compound  space group  functional  net magnetic moment [μB per formula unit]
TaNbO4  I4_1/a  r2SCAN  0.00